First-principles data

AgPt2Se3 in P-3m1 by G0W0 from r²SCAN (with r²SCAN's spin-orbit coupling added) => calculated least direct gap by G0W0 with spin-orbit coupling 0.38 eV, calculated excess of the least direct gap over the band gap by G0W0 with spin-orbit coupling 0.18 eV
chalcopyrite LiGaTe2 in I-42d by G0W0 from r²SCAN (with r²SCAN's spin-orbit coupling added) => calculated least direct gap by G0W0 with spin-orbit coupling 2.81 eV, calculated excess of the least direct gap over the band gap by G0W0 with spin-orbit coupling 0.09 eV
antifluorite Li2O by G0W0 from r²SCAN => calculated least direct gap by G0W0 with spin-orbit coupling 8.65 eV, calculated excess of the least direct gap over the band gap by G0W0 with spin-orbit coupling 0.48 eV